Calculated properties

Task: estimate the DFT-PBEsol result for RuPt3 in Pm-3m.
Answer: unit-cell volume 58.37 Å³ and number of atoms in the cell 4